Simulation summary

With HSE06 hybrid DFT, we obtain for Nb at the W position (NbW) in Fr$_{2}$ZrW$_{3}$O$_{12}$ (space group No. 5) (site 2b at 0 0.48 0.5) a transition level above valence band (+3/+2) of 0.90 eV and a transition level below conduction band (+3/+2) of 3.49 eV.
Calculations on ZrSi on top of Si(001), with Te segregation with r2SCAN with HSE06 band edges (remark: this method failed a lab check: a barrier's change on adding atoms) yield an electron barrier of 0.367 eV and a hole barrier of 0.752 eV.
With r2SCAN meta-GGA, we obtain for Zr$_{3}$Mn$_{2}$In$_{3}$ (space group No. 189) a net moment of 0.54 μB per atom.
With r2SCAN+rVV10, we obtain for tetragonal BaWO$_{4}$ an elastic constant C33 of 88.7 GPa, an elastic constant C44 of 29.8 GPa and an elastic constant C66 of 39.5 GPa.
Calculations on BaBeAsH (space group No. 129) with r2SCAN meta-GGA yield a hole mass (in the ab plane) of 0.57 m_e and a hole mass (along c) of 21 m_e.
With HISS, we obtain for MAX-phase V$_{2}$GaC (+3.6% uniaxial strain along [11-20]) a density of states within about 0.2 eV of the Fermi level of 0.447 states/eV per atom, an energy relative to the unstrained cell of 14.07 meV/atom and a uniaxial stress, positive in tension of 10.32 GPa.
Calculations on MgSrO$_{4}$ (space group No. 12) (at 12 GPa) with M11 yield a theoretical band gap of 10.12 eV.
Calculations on Cu2HgSnTe4 (space group I-42m) with HSE06 + SOC yield a mean electron mass of 0.17 electron masses.